HSE06 predicts that NiVTi₂ (No. 123) has a unit-cell volume (Z = 1) of 56.09 Å³.